Simulation summary

r2SCAN predicts that the (13-1) facet of Ba3Sn4Ge2 in No. 12 has a work function Φ of 3.6 eV. HISS gives the (100) facet of TaW5Mo in No. 42 (d_slab = 7.9 Å) a work function Φ of 4.1 eV.